* ordered Hf₀.₅Ti₀.₅SSe (Pm): r²SCAN+D3(BJ) volume of the conventional unit cell 266.0 Å³, number of atoms in the cell 12, volume per atom 22.17 Å³